tetragonal Mn4BaO8 (I4/m, #87)
functional: DFT-HSE06
theoretical bandgap E_g for a single spin orientation: 4.39 eV

Cs3NaPu2Br9 (P-3m1)
functional: DFT-HSE06
theoretical bandgap E_g for a single spin orientation: 5.54 eV

rhombohedral Pu3PaRb4S8 (R-3m, #166)
functional: DFT-HSE06
theoretical bandgap E_g for a single spin orientation: 3.87 eV

orthorhombic PaMnRbSe3 (Cmcm, #63)
functional: DFT-HSE06
theoretical bandgap E_g for a single spin orientation: 2.87 eV